Computed values

compound	symmetry	measured	method	remark	result
Al2Sn2S5	Pna21	-	Boltzmann equation in r²SCAN	-	Wigner coherence term as a fraction of the total lattice thermal conductivity at room temperature (r2SCAN, Boltzmann transport) 15.91 %; maximum-to-minimum directional phonon thermal conductivity ratio at room temperature from the r²SCAN functional 1.28; lattice thermal conductivity along the least conductive direction at room temperature (r2SCAN) 1.33 W/(m·K); mode-averaged phonon linewidth normalized by frequency at room temperature with the r2SCAN meta-GGA 2.6 %; Tr(κL)/3 at room temperature from DFT (r2SCAN) and the Boltzmann transport equation 1.48 W/(m·K)
AgIn₃P₂Te₂	P4̄m2	-	Boltzmann equation in r²SCAN	-	Wigner coherence term as a fraction of the total lattice thermal conductivity at room temperature (r2SCAN, Boltzmann transport) 3.35 %; lattice thermal conductivity anisotropy ratio κ_max/κ_min at room temperature (BTE, r2SCAN) 2.27; worst-direction phonon thermal conductivity kph at room temperature (Boltzmann transport, r2SCAN) 1.35 W/(m·K); average phonon broadening relative to mode frequency at room temperature from the BTE with the r2SCAN functional 2.43 %; average κL (r2SCAN, 300 K) 2.5 W/(m·K)
Cu₂SiO₃	Cmc2₁	-	Boltzmann equation in r²SCAN	-	Wigner coherence term as a fraction of the total lattice thermal conductivity at room temperature (r2SCAN, Boltzmann transport) 9.52 %; lattice thermal conductivity anisotropy ratio κ_max/κ_min at room temperature (BTE, r2SCAN) 1.67; worst-direction phonon thermal conductivity kph at room temperature (Boltzmann transport, r2SCAN) 2.83 W/(m·K); average phonon broadening relative to mode frequency at room temperature from the BTE with the r2SCAN functional 2.76 %; average κL (r2SCAN, 300 K) 3.72 W/(m·K)
Cu2CdGeSeS3	Cm	-	Boltzmann equation in r²SCAN	-	Wigner coherence term as a fraction of the total lattice thermal conductivity at room temperature (r2SCAN, Boltzmann transport) 2.51 %; lattice thermal conductivity anisotropy ratio κ_max/κ_min at room temperature (BTE, r2SCAN) 1.34; worst-direction phonon thermal conductivity kph at room temperature (Boltzmann transport, r2SCAN) 3.44 W/(m·K); average phonon broadening relative to mode frequency at room temperature from the BTE with the r2SCAN functional 2.83 %; average κL (r2SCAN, 300 K) 4.13 W/(m·K)
ilmenite-type calcium stannate	-	CaSnO3 (Pnma): thermal conductivity 0.0302 W/(cm K) (317.9 K, specimen density 5.08 g/cm3, 0.57% water absorption, second run)	Boltzmann equation in r²SCAN+rVV10	-	Wigner coherence term as a fraction of the total lattice thermal conductivity at room temperature (r2SCAN, Boltzmann transport) 2.18 %; lattice thermal conductivity anisotropy ratio κ_max/κ_min at room temperature (BTE, r2SCAN) 1.44; worst-direction phonon thermal conductivity kph at room temperature (Boltzmann transport, r2SCAN) 10.15 W/(m·K); average phonon broadening relative to mode frequency at room temperature from the BTE with the r2SCAN functional 1.44 %; average lattice thermal conductivity at room temperature (r2SCAN+rVV10) 13.1 W/(m·K)
Mg2GeSe4	Pnma	-	Boltzmann equation in r²SCAN+rVV10	-	Wigner coherence term as a fraction of the total lattice thermal conductivity at room temperature (r2SCAN, Boltzmann transport) 7.47 %; lattice thermal conductivity anisotropy ratio κ_max/κ_min at room temperature (BTE, r2SCAN) 1.87; worst-direction phonon thermal conductivity kph at room temperature (Boltzmann transport, r2SCAN) 2.21 W/(m·K); average phonon broadening relative to mode frequency at room temperature from the BTE with the r2SCAN functional 2.18 %; Tr(κL)/3 at room temperature from DFT (r2SCAN) and the Boltzmann transport equation 3.16 W/(m·K)
Mg₂HgZnSe₄	I4̄2m	-	Boltzmann equation in r²SCAN+rVV10	-	Wigner coherence term as a fraction of the total lattice thermal conductivity at room temperature (r2SCAN, Boltzmann transport) 4.13 %; lattice thermal conductivity anisotropy ratio κ_max/κ_min at room temperature (BTE, r2SCAN) 1.20; worst-direction phonon thermal conductivity kph at room temperature (Boltzmann transport, r2SCAN) 2.08 W/(m·K); average phonon broadening relative to mode frequency at room temperature from the BTE with the r2SCAN functional 2.07 %; average lattice thermal conductivity at room temperature (r2SCAN+rVV10) 2.4 W/(m·K)
Zn₄BeS₅	I4̄m2	-	Boltzmann equation in r²SCAN	-	Wigner coherence term as a fraction of the total lattice thermal conductivity at room temperature (r2SCAN, Boltzmann transport) 0.80 %; lattice thermal conductivity anisotropy ratio κ_max/κ_min at room temperature (BTE, r2SCAN) 1.35; worst-direction phonon thermal conductivity kph at room temperature (Boltzmann transport, r2SCAN) 15.91 W/(m·K); average phonon broadening relative to mode frequency at room temperature from the BTE with the r2SCAN functional 1.20 %; average κL (r2SCAN, 300 K) 19.7 W/(m·K)
ZrTe₄	P4/mcc	-	Boltzmann equation in r²SCAN	-	Wigner coherence term as a fraction of the total lattice thermal conductivity at room temperature (r2SCAN, Boltzmann transport) 2.00 %; average phonon broadening relative to mode frequency at room temperature from the BTE with the r2SCAN functional 1.40 %
Al4TiO8	C2/m	-	Boltzmann equation in r²SCAN	-	Wigner coherence term as a fraction of the total lattice thermal conductivity at room temperature (r2SCAN, Boltzmann transport) 3.59 %; lattice thermal conductivity anisotropy ratio κ_max/κ_min at room temperature (BTE, r2SCAN) 2.84; worst-direction phonon thermal conductivity kph at room temperature (Boltzmann transport, r2SCAN) 10.81 W/(m·K); average phonon broadening relative to mode frequency at room temperature from the BTE with the r2SCAN functional 1.34 %; average κL (r2SCAN, 300 K) 18.72 W/(m·K)
ordered Ga₀.₅Al₀.₅Sb	R3m	-	Boltzmann equation in r²SCAN	-	Wigner coherence term as a fraction of the total lattice thermal conductivity at room temperature (r2SCAN, Boltzmann transport) 0.12 %; maximum-to-minimum directional phonon thermal conductivity ratio at room temperature from the r²SCAN functional 1.09; lattice thermal conductivity along the least conductive direction at room temperature (r2SCAN) 38.54 W/(m·K); mode-averaged phonon linewidth normalized by frequency at room temperature with the r2SCAN meta-GGA 0.4 %; Tr(κL)/3 at room temperature from DFT (r2SCAN) and the Boltzmann transport equation 40.84 W/(m·K)
Cu2InAlS4	I-4	-	Boltzmann equation in r²SCAN+rVV10	-	Wigner coherence term as a fraction of the total lattice thermal conductivity at room temperature (r2SCAN, Boltzmann transport) 1.75 %; lattice thermal conductivity anisotropy ratio κ_max/κ_min at room temperature (BTE, r2SCAN) 1.14; worst-direction phonon thermal conductivity kph at room temperature (Boltzmann transport, r2SCAN) 6.50 W/(m·K); r2SCAN+vdW average phonon linewidth-to-frequency ratio at room temperature 3.4 %; Tr(κL)/3 at room temperature from DFT (r2SCAN) and the Boltzmann transport equation 7.12 W/(m·K)
InGeS₃	P3̄1m	-	Boltzmann equation in r²SCAN+rVV10	relaxed again to a c axis 14% shorter than its try's	Wigner coherence term as a fraction of the total lattice thermal conductivity at room temperature (r2SCAN, Boltzmann transport) 2.89 %; average phonon broadening relative to mode frequency at room temperature from the BTE with the r2SCAN functional 2.05 %
BaMg₂O₃	Immm	-	Boltzmann equation in r²SCAN	-	Wigner coherence term as a fraction of the total lattice thermal conductivity at room temperature (r2SCAN, Boltzmann transport) 4.06 %; lattice thermal conductivity anisotropy ratio κ_max/κ_min at room temperature (BTE, r2SCAN) 1.41; worst-direction phonon thermal conductivity kph at room temperature (Boltzmann transport, r2SCAN) 7.90 W/(m·K); mode-averaged phonon linewidth normalized by frequency at room temperature with the r2SCAN meta-GGA 1.8 %; average κL (r2SCAN, 300 K) 9.53 W/(m·K)